Calculated properties

[GGA-PBEsol] Ti₃Zn₂Cd [Cmmm], at the lattice parameters of Ti₃Zn₂Ga: density of states within about 0.2 eV of the Fermi energy = 1.103 states/eV per atom, electron spin polarization in an energy window around E_F = -2.41 %, largest local magnetic moment (spin contribution) = 0.219 μB